* NASICON-type Na₄Zr₂Ge₃O₁₂: HSE06 unit cell volume (hexagonal axes) 1750 Å³, number of atoms in the cell 126
* Bi6WO12 (space group R-3): AM05 unit cell volume (hexagonal axes, Z = 3) 859.6 Å³
* KBa₁₅Fe₈S₃₂ (space group Cm): r²SCAN+rVV10 unit cell volume (112 atoms) 2850 Å³
* Ag₂B₂SeTe₃ (space group C2): MACE-MPA-0 (machine-learned potential) unit cell volume 375.0 Å³, number of formula units Z 2
* Cs₂ZnGe₃S₈ (space group P2₁/c): HSE06+D3 (remark: it relaxed far from the starting structure) unit cell volume (Z = 4) 1468 Å³
* Ca₃GeO₅ (space group P6₃mc): r2SCAN unit cell volume 257.6 Å³, number of atoms in the cell 18
* ScHf₄Ti (space group C2): r2SCAN unit cell volume 260.5 Å³, number of atoms in the cell 12, volume per atom 21.71 Å³
* NbPt₁₂Al₃ (space group P4/mmm): r2SCAN unit cell volume 239.5 Å³, number of atoms in the cell 16
* SbAgO₃ (space group Fd-3m): MACE-MPA-0 (machine-learned potential) unit cell volume (Z = 16) 1136 Å³, volume per atom 14.21 Å³
* TaWN (space group P3m1): PBE unit cell volume 38.99 Å³, number of atoms in the cell 3
* La2ZnIn (space group Fm-3m): r2SCAN unit cell volume 469.6 Å³, number of formula units Z 4
* GaAl2B2As5 (space group R3m): PET-OMat-S+D3(BJ) (machine-learned potential) unit cell volume (hexagonal axes, 30 atoms) 571.7 Å³
* MoNi5 (space group P-62m): EAM (force field) unit cell volume 69.69 Å³, number of atoms in the cell 6
* CuSiNS (space group R3m): PBEsol unit cell volume (hexagonal axes) 226.0 Å³, number of atoms in the cell 12
* Mg₂CdZnO₄ (space group P3m1): r²SCAN+D4 unit cell volume 102.1 Å³, number of formula units Z 1
* AlGeTe₃ (space group P-31m): rev-vdW-DF2 unit cell volume 299.4 Å³, number of atoms in the cell 10
* Cu₂CdSiTe₄ (space group C2): PBEsol+D3(BJ) unit cell volume (16 atoms) 420.9 Å³
* La3NiSn (space group P63/mmc): r2SCAN unit cell volume 285.9 Å³, number of atoms in the cell 10
* Dy₂Sn₂O₇ (space group Fd-3m): r2SCAN unit cell volume (88 atoms) 1120 Å³, volume per atom 12.73 Å³
* Cu₂ZnSnSe₄ (space group I-42m): SevenNet-0 (machine-learned potential) unit cell volume (Z = 2) 382.5 Å³
* MgPdIr2O6 (space group Cmmm): r2SCAN unit cell volume (20 atoms) 223.2 Å³
* NiAs-type BeTe (space group P6₃/mmc): r2SCAN unit cell volume (4 atoms) 77.65 Å³
* MgSiSb₂ (space group Pna2₁): PET-OMAD-S (machine-learned potential) unit cell volume 477.9 Å³, number of formula units Z 4
* C14H18Ag2Cl4As2 (space group C2/m): rVV10 unit cell volume 980.8 Å³, number of atoms in the cell 80